Computed values

compound	space group	case	functional	remark	result
α-gallium nitride	-	ε = +2.4% along [1-100], all other strain components zero	Stillinger-Weber (force field)	-	strain energy E_s 7.153 meV per atom; uniaxial normal stress (compression negative) 8.314 GPa
ordered GaTe0.125Se0.5S0.375	P3m1, no. 156	ε_biax = -2.4% in the (0001) plane, all other strains zero	PET-OMAD-S+D3(BJ) (machine-learned potential)	-	strain energy E_s 11.02 meV per atom; average in-plane stress (tensile positive) -3.453 GPa
PbIn4Ge3Te4	Pm, no. 6	ε_biax = +2.25% in the (001) plane, all other strains zero	PET-OMat-S+D3(BJ) (machine-learned potential)	-	strain energy E_s 7.811 meV per atom; average in-plane stress (tensile positive) 1.607 GPa
K3AsP2	C2/c	-0.8% uniaxial strain along [100]	PET-MAD-S 1.6 (machine-learned potential)	-	strain energy E_s 0.097 meV per atom; uniaxial normal stress (compression negative) -0.118 GPa
wolframite-type scandium tantalate	-	uniaxial strain ε = -1% along [100]	PET-OMat-S+D3(BJ) (machine-learned potential)	-	strain energy E_s 0.553 meV per atom; uniaxial normal stress (compression negative) -1.484 GPa
Pb2AuNi	P-3m1, no. 164	under biaxial strain of -3.6% in the (10-10) plane	DFT (LDA)	doubtful	strain energy E_s 23.61 meV per atom